Calculated properties

[r²SCAN] Rh2HfGa (P4/mmm): (ρλ)_max (worst transport axis) = 30.0 ×10⁻¹⁶ Ω m²
[r2SCAN+rVV10] CsKBa4O5 (P2/m): crystallographic density Dx = 5.30 g/cm3, formation energy with respect to competing phases = 19 meV/atom, crystal binding energy relative to isolated atoms = 4.63 eV atom⁻¹